Computed values

| formula | space group | theory | result |
|---|---|---|---|
| monoclinic C4H14N2O6S2Zn | C2/c | r²SCAN+rVV10 | hole mass (at 16° from [101]) 3.9 m_e; hole mass (at 24° from [10−1]) 14 m_e; hole mass (along b) 45 m_e |
| tetragonal NaHoCr2O8 | I-4m2 | r²SCAN | hole mass (in the ab plane) 4.0 m_e; hole mass (along c) 9.9 m_e |
| triclinic Ac2CdOsO8 | P-1 | r²SCAN | hole mass (at 11° from [11−1]) 1.3 m_e; hole mass (at 30° from [1−11]) 3.0 m_e; hole mass (at 17° from [011]) 5.6 m_e |
| orthorhombic KNa4GaO4 | Pbca | r²SCAN | hole mass (along b) 47 m_e |
| monoclinic AgSeS2O8 | C2/m | r²SCAN+rVV10 | hole mass (at 2° from [101]) 1.1 m_e; hole mass (along b) 7.2 m_e; hole mass (at 9° from [10−1]) 8.6 m_e |
| CdCl2-type NiO2 | - | r²SCAN+U+rVV10 | hole mass (in the ab plane) 2.0 m_e; hole mass (along c) 2.2 m_e |
| rhombohedral K4La3YS8 | R-3m | r²SCAN+rVV10 | hole mass (in the ab plane) 1.0 m_e; hole mass (along c) 3.7 m_e |
| triclinic C8H18Cl3O5Pr | P-1 | r²SCAN+rVV10 | hole mass (at 4° from a) 2.7 m_e; hole mass (at 4° from the normal to the ac plane) 21 m_e |
| monoclinic YCoF5 | C2/c | r²SCAN+U | hole mass (at 3° from a) 23 m_e; hole mass (along b) 41 m_e |
| Mg30ZnNiO32 | P4/mmm | r²SCAN+U | hole mass (in the ab plane) 14 m_e; hole mass (along c) 0.70 m_e |
| tetragonal MgGaAlSe4 | I-4 | r²SCAN+rVV10 | hole mass (in the ab plane) 1.3 m_e; hole mass (along c) 1.1 m_e |
| C10H5BrO3 | P-1 | r²SCAN+rVV10 | hole mass (at 29° from b) 5.0 m_e; hole mass (at 23° from [11−1]) 7.0 m_e; hole mass (at 6° from [1−11]) 29 m_e |
| trigonal TlBiMnCl6 | P-31c | r²SCAN+U+rVV10 | hole mass (in the ab plane) 3.1 m_e; hole mass (along c) 1.8 m_e |
| CsFe2Cl6 | C2 | r²SCAN+U+rVV10 | hole mass (along c) 6.6 m_e |
| tetragonal Ba3TiO5 | I4/mcm | r²SCAN | hole mass (in the ab plane) 0.97 m_e |
| tetragonal NaPuW2O8 | I-4 | r²SCAN | hole mass (in the ab plane) 30 m_e |
| orthorhombic IBr | Cmcm | r²SCAN+rVV10 | hole mass (along c) 0.59 m_e; hole mass (along b) 2.6 m_e; hole mass (along a) 4.1 m_e |
| monoclinic KCa2YBr8 | P2/m | r²SCAN+rVV10 | hole mass (at 19° from a) 4.2 m_e; hole mass (at 19° from the normal to the ab plane) 9.7 m_e; hole mass (along b) 16 m_e |
| rhombohedral As2Se2S | R3m | r²SCAN+rVV10 | hole mass (in the ab plane) 0.54 m_e; hole mass (along c) 0.43 m_e |
| monoclinic BaLaZrN3 | P2_1/m | r²SCAN | hole mass (normal to the bc plane) 0.43 m_e; hole mass (along c) 1.2 m_e; hole mass (along b) 5.1 m_e |
| monoclinic ZnCo3(P2O7)2 | P2_1/c | r²SCAN+U | hole mass (along c) 31 m_e |
| triclinic NaI·2H2O | P-1 | r²SCAN+rVV10 | hole mass (along [101]) 1.6 m_e; hole mass (at 19° from [011]) 37 m_e |
| rhombohedral LaAgO2 | R-3m | r²SCAN | hole mass (in the ab plane) 3.3 m_e; hole mass (along c) 4.9 m_e |
| triclinic V2O5 | P1 | r²SCAN+rVV10 | hole mass (at 9° from the normal to the ac plane) 2.8 m_e; hole mass (at 12° from [101]) 5.2 m_e; hole mass (at 13° from [10−1]) 8.4 m_e |